Simulation summary

L12 Ni3Ge (Pm-3m) by DFT (r2SCAN) => cell volume (Z = 1) 44.14 Å³, volume per atom 11.04 Å³
orthorhombic CuFrO (Cmcm) by PET-MAD-S 1.6 (machine-learned potential) => cell volume 332.8 Å³, number of atoms in the cell 12
tetragonal Ni3Zr5 (P4/mmm) by EAM (force field) => cell volume 139.6 Å³, number of atoms in the cell 8
rhombohedral As2In5N2P (R3m) by DFT (LDA) => unit cell volume (hexagonal axes) 650.1 Å³, number of atoms in the cell 30